According to r²SCAN+rVV10, triclinic C20H17N3O3 (P1) has a nearest-neighbour H–N distance of 1.06 Å, a nearest-neighbour C–H distance of 1.08 Å, a nearest-neighbour O–N distance of 1.24 Å, a nearest-neighbour C–N distance of 1.34 Å and a smallest carbon–carbon separation d_min of 1.39 Å.

At the HISS level, rhombohedral InYSSe (R3m) shows a theoretical smallest valence-to-conduction band gap at the same k-point of 2.700 eV.

According to PBE, jeppeite (potassium hexatitanate) (C2/m) has a ΔE_f of -2.93 eV atom⁻¹.

At the a learned potential, harmonic, on a structure that the potential relaxed and DFT didn't level, monoclinic HgMg2Te3 (Cc) shows a lowest Γ-point optical phonon frequency from a machine-learned potential (negative if imaginary) of 25 cm-1, a highest Γ-point phonon frequency without LO-TO splitting (machine-learning potential) of 274 cm-1, a minimum phonon frequency over cell-doubling q-points with a machine-learned interatomic potential (negative values denote imaginary frequencies) of 22 cm-1, a most negative phonon frequency (MLIP, 0 if no imaginary modes) of 0 cm-1, an upper limit of the phonon spectrum predicted by an ML potential of 284 cm-1 and an average vibrational frequency calculated with a machine-learned force field of 138 cm-1.